DFT results

B2 YAg(110) on top of SiO2(110) (I-42d) by r²SCAN+rVV10 => closest atomic contact across the interface 2.12 angstrom
Sc5Mg2Ir2In in No. 127 by DFT (r2SCAN) => computed electronic band gap 0.00 eV
Ba2FePtO6 in No. 225 by hybrid DFT (HSE06) => computed band gap in one spin channel 3.14 eV
Sr2TeI2 in No. 164 by rVV10 => hole conductivity effective mass (directional harmonic mean) 0.597 mₑ, GH 9.47 GPa, Hill-averaged Young's modulus 24.43 GPa, second-order elastic constant C11 35.68 GPa, second-order elastic constant C12 13.26 GPa
P42/mnm CoF2(100) on Fd-3m Si(111), fit 3 by r²SCAN+rVV10 => closest atomic contact across the interface 1.68 angstrom
MnNbOF5·4H2O in No. 4 by hybrid DFT (HSE06) => computed smallest direct band-gap energy Eg,dir 3.57 eV
V4NbGe4 in I4/m by hybrid DFT (HSE06) => average DOS within approximately ±0.2 eV of the Fermi level 0.479 states/eV per atom, second-order elastic constant C11 289.2 GPa, second-order elastic constant C12 111.3 GPa, second-order elastic constant C13 86.59 GPa, second-order elastic constant C33 270.5 GPa, second-order elastic constant C44 -87.88 GPa
W2MoSe6 in P-6m2, Se on W's site, in the growth that favours it most by r²SCAN+rVV10 with HSE06 band edges => formation energy (EF = Eg/2) 3.06 eV
Cs2TlMg2F7 in I4/mmm by r²SCAN shifted to the HSE06 gap => refractive index in the long-wavelength limit 1.62, high-frequency dielectric constant 2.63, real part of the complex refractive index at 589 nm 1.64, Δn (long-wavelength limit) 0.005, optical birefringence at 589 nm 0.006, constringence 51
NaLi2Rh3Se6 in R-3 by MACE-MPA-0+D3(BJ) (machine-learned potential) => GH 25.32 GPa, Hill-averaged Young's modulus 66.12 GPa, second-order elastic constant C11 114.9 GPa, second-order elastic constant C12 55.59 GPa, second-order elastic constant C13 39.51 GPa, second-order elastic constant C33 56.06 GPa
ZnIn2SnO6 in No. 146, holes by HSE06 + SOC => Seebeck coefficient (1e+18 cm⁻³ doping, 300 K) 810 μV K⁻¹, Seebeck coefficient (1e+19 cm⁻³ doping, 300 K) 612 μV K⁻¹, Seebeck coefficient (1e+20 cm⁻³ doping, 300 K) 414 μV K⁻¹, Seebeck coefficient (1e+21 cm⁻³ doping, 300 K) 219 μV K⁻¹
RbAs in No. 19 by DFT (r2SCAN) => formation energy from the elements -0.57 eV per atom
AuIn3As2Te2 in P-4m2, at 6 GPa by HISS => mean atomic volume 27.8 A^3/atom
Mg2MnWO6 in No. 146 by r²SCAN+U => me* 3.10 mₑ
Ba2InSbSe5 in No. 36, Te dopant on a Sb site, optimal growth conditions for forming the defect by r²SCAN+rVV10 with HSE06 band edges (remark: further charges may be stable; By its imaginary polar vibration the perfect crystal would distort at 0 K, and these numbers are for the undistorted form) => formation energy (EF = Eg/2) 0.40 eV
Y4MgMn3O12 in No. 2 by hybrid DFT (HSE06) => computed smallest direct band-gap energy Eg,dir 1.93 eV
GaNbS2 in P-6m2 by DFT (r2SCAN) => mean Bader charge on gallium atoms 0.56 e, mean Bader charge on niobium atoms 1.52 e, mean Bader charge on sulfur atoms -1.04 e
γ-SeO2 in Pmc21 by r²SCAN+rVV10 => ΔE_hull 0.0 meV atom⁻¹, cohesive energy 3.55 eV per atom, mass density 4.42 g cm⁻³; vs measured: SeO2 (selenolite, P42/mbc): density = 4.16 g/cm³ (calculated from X-ray cell)
Y4PtAu3 in Pmm2, Cu substituting for Au (site 1 of 3), 1 in 12 by DFT-PBEsol => energy of substitution 1.23 eV
PbZn3SeTe3 in No. 25 by DFT-PBEsol (remark: without LO-TO splitting) => highest optical phonon frequency at Γ 184 cm⁻¹
Mn3Ni4Al in I4/mmm by DFT (r2SCAN) => reflectance at 450 nm 41 %, reflectance at 550 nm 45 %, reflectance at 633 nm 49 %, reflectance at 650 nm 51 %
NaAsF6 (sodium hexafluoroarsenate(V)) in No. 225, holes by HSE06 + SOC (remark: The holes are so heavy that they may hop rather than move in bands, which the calculation assumes) => peak relaxation-time-normalized power factor at room temperature 21 ×10¹⁰ W/(m K² s), peak relaxation-time-normalized power factor at 600 K 19 ×10¹⁰ W/(m K² s), peak relaxation-time-normalized power factor at 900 K 16 ×10¹⁰ W/(m K² s)
ZrS2 (zirconium disulphide) in No. 164 by r²SCAN's bands fitted to HSE06's (with spin-orbit coupling) => input bandgap (HSE06+SOC) 1.36 eV
CaRhPtGa2 in No. 129 by DFT-PBEsol => min. optical phonon freq. at Γ (imag. as negative) 44.64 cm⁻¹
Zr3Te2 in No. 139 by r²SCAN+rVV10 (remark: metallic, and in good metals electrons carry most of the heat) => bulk modulus divided by modulus of rigidity 1.40, longitudinal elastic wave velocity (vl) 3.88 km s⁻¹, speed of sound (transverse waves) 2.35 km s⁻¹, Debye-averaged speed of sound 2.59 km s⁻¹, Debye temperature 262 K, κ_min 0.55 W/(m K)
LaMnAl4 in Cmcm by DFT (r2SCAN) => La 5d partial density of states at the Fermi level per eV per La atom 0.52, La 4f partial density of states at the Fermi level per eV per La atom 0.12, Mn 3d partial density of states at the Fermi level per eV per Mn atom 0.75, Al 3p partial density of states at the Fermi level per eV per Al atom 0.28
Pm-3m NbO(100) on Im-3m V(100) by r²SCAN+rVV10 => work of separation per unit area 5.86 J/m2, closest atomic contact across the interface 2.08 angstrom, V_CPD -0.427 eV
MgZnO2 in Pmc21, self-trapped hole by DFT (r2SCAN) => stabilisation energy of the self-trapped state 0.13 eV, trap level above the valence band edge 0.67 eV, lattice deformation energy 0.54 eV
MnNi2Al3 in No. 123 by DFT (r2SCAN) => a-axis lattice constant 2.820 angstrom, unit cell dimension c 9.363 angstrom, mass density 5.648 g cm⁻³, avg. NN distance rNN 2.504 angstrom
Pd4Pt2Cu3 in No. 12 by DFT (r2SCAN) => Pd 4d orbital occupancy per atom 9.4, barycentre of the filled part of the Pd 4d band referenced to the Fermi energy -2.47 eV, Pt 5d orbital occupancy per atom 9.0, barycentre of the filled part of the Pt 5d band referenced to the Fermi energy -3.04 eV, Cu 3d orbital occupancy per atom 9.7, barycentre of the filled part of the Cu 3d band referenced to the Fermi energy -2.16 eV
Er4Pb2C in No. 139 by DFT (r2SCAN) (remark: 4f moments left out) => magnetic moment per atom 0.00 Bohr magnetons per atom
Ca3Mg3Zn2 in No. 189 by DFT (r2SCAN) => size of the Mg NMR quadrupolar coupling CQ 7.04 MHz, position of the highest-frequency peak in the magnesium NQR spectrum 2.05 MHz, EFG tensor eigenvalue Vzz for Zn 2.79 ×10²¹ V/m², Zn quadrupolar asymmetry parameter ηQ 0.00, size of the Zn NMR quadrupolar coupling CQ 8.23 MHz, position of the highest-frequency peak in the zinc NQR spectrum 2.47 MHz